Computed values

* Zr4Zn2S (zirconium zinc sulfide) (C2/m, No. 12), (100) surface, 13.3 Å thick film: DFT (LDA) (remark: doubtful: it includes the strain energy of another functional's geometry) surface energy 2.13 J/m²
* Y-Sc-Cu compound Y4ScCu5 (P4/mmm, No. 123), (110) surface, 9.6 Å thick film: r²SCAN+SOC (remark: doubtful: it includes the strain energy of another functional's geometry) surface energy 1.19 J/m²